| Crystal | Symmetry | Case | Functional | Result |
|---|---|---|---|---|
| orthorhombic ZnGaON | Pmc21, #26 | T = 300 K | r²SCAN | ω at 50% κ_ph accumulation (100 nm grains) 109 1/cm; ω at 90% κ_ph accumulation (100 nm grains) 221 1/cm |
| rhombohedral MnAl2TiO6 | R3, #146 | T = 600 K | r2SCAN+U | ω at 50% κ_ph accumulation (100 nm grains) 104 1/cm; ω at 90% κ_ph accumulation (100 nm grains) 347 1/cm |
| ZnPtF6 | P-31c | at 600 K | r²SCAN | ω at 50% κ_ph accumulation (100 nm grains) 58 1/cm; ω at 90% κ_ph accumulation (100 nm grains) 169 1/cm |
| OII-hafnium dioxide | - | T = 300 K | r²SCAN | ω at 50% κ_ph accumulation (100 nm grains) 113 1/cm; ω at 90% κ_ph accumulation (100 nm grains) 426 1/cm |
| orthorhombic rubidium vanadyl phosphate | P212121, #19 | T = 600 K | r2SCAN+U | ω at 50% κ_ph accumulation (100 nm grains) 43 1/cm |
| rhombohedral Ba4HfO6 | R-3c, #167 | T = 600 K | r²SCAN | ω at 50% κ_ph accumulation (100 nm grains) 56 1/cm; ω at 90% κ_ph accumulation (100 nm grains) 242 1/cm |
| tetragonal Ti2Ni2AlSb | I-42d, #122 | T = 600 K | r²SCAN | ω at 50% κ_ph accumulation (100 nm grains) 87 1/cm; ω at 90% κ_ph accumulation (100 nm grains) 201 1/cm |
| cubic Ca4P2Te | Fd-3m, #227 | T = 300 K | r2SCAN+rVV10 | ω at 50% κ_ph accumulation (100 nm grains) 79 1/cm; ω at 90% κ_ph accumulation (100 nm grains) 140 1/cm |
| orthorhombic BaAu2SnS4 | C2221, #20 | T = 600 K | r2SCAN+rVV10 | ω at 50% κ_ph accumulation (100 nm grains) 30 1/cm; ω at 90% κ_ph accumulation (100 nm grains) 68 1/cm |
| KBa3NbO6 | R-3c | at 600 K | r²SCAN | ω at 50% κ_ph accumulation (100 nm grains) 49 1/cm; ω at 90% κ_ph accumulation (100 nm grains) 250 1/cm |
| tetragonal ordered Ba0.25Sr2.75AlO4F | P422, #89 | T = 300 K | r²SCAN | ω at 50% κ_ph accumulation (100 nm grains) 103 1/cm; ω at 90% κ_ph accumulation (100 nm grains) 417 1/cm |
| orthorhombic La3CoO6 | Cmc21, #36 | T = 300 K | r2SCAN+U | ω at 50% κ_ph accumulation (100 nm grains) 54 1/cm; ω at 90% κ_ph accumulation (100 nm grains) 204 1/cm |
| Ba5P2O2 | Ima2 | at 300 K | r2SCAN+rVV10 | ω at 50% κ_ph accumulation (100 nm grains) 45 1/cm; ω at 90% κ_ph accumulation (100 nm grains) 304 1/cm |
| orthorhombic BaAu2SiTe4 | I222, #23 | T = 300 K | r2SCAN+rVV10 | ω at 50% κ_ph accumulation (100 nm grains) 29 1/cm; ω at 90% κ_ph accumulation (100 nm grains) 74 1/cm |
| orthorhombic cobalt(II) tellurite | Pnma, #62 | T = 600 K | r2SCAN+U | ω at 50% κ_ph accumulation (100 nm grains) 66 1/cm; ω at 90% κ_ph accumulation (100 nm grains) 304 1/cm |
| monoclinic BaSF | C2/m, #12 | T = 300 K | r²SCAN | ω at 50% κ_ph accumulation (100 nm grains) 61 1/cm; ω at 90% κ_ph accumulation (100 nm grains) 197 1/cm |
| SrMg2S3 | P-3m1 | at 600 K | r²SCAN | ω at 50% κ_ph accumulation (100 nm grains) 101 1/cm; ω at 90% κ_ph accumulation (100 nm grains) 242 1/cm |
| orthorhombic ZrP2S7 | Fddd, #70 | T = 300 K | r2SCAN+rVV10 | ω at 50% κ_ph accumulation (100 nm grains) 44 1/cm; ω at 90% κ_ph accumulation (100 nm grains) 140 1/cm |
| orthorhombic CaFeOSe | Cmc21, #36 | T = 300 K | r²SCAN | ω at 50% κ_ph accumulation (100 nm grains) 64 1/cm; ω at 90% κ_ph accumulation (100 nm grains) 160 1/cm |
| sinhalite (MgAlBO4) | - | T = 300 K | r²SCAN | ω at 50% κ_ph accumulation (100 nm grains) 165 1/cm; ω at 90% κ_ph accumulation (100 nm grains) 339 1/cm |
| CoMnSe2 | P-4m2 | at 300 K | r2SCAN+rVV10 | ω at 50% κ_ph accumulation (100 nm grains) 50 1/cm; ω at 90% κ_ph accumulation (100 nm grains) 115 1/cm |
| β-Li3PO4 | Pmn21 | at 300 K | r²SCAN | ω at 50% κ_ph accumulation (100 nm grains) 118 1/cm; ω at 90% κ_ph accumulation (100 nm grains) 225 1/cm |
| LaC2IO6 | C2/c | at 300 K | r²SCAN | ω at 50% κ_ph accumulation (100 nm grains) 55 1/cm |
| monoclinic CsCrV2O7 | P2/c, #13 | T = 300 K | r2SCAN+U | ω at 50% κ_ph accumulation (100 nm grains) 88 1/cm; ω at 90% κ_ph accumulation (100 nm grains) 330 1/cm |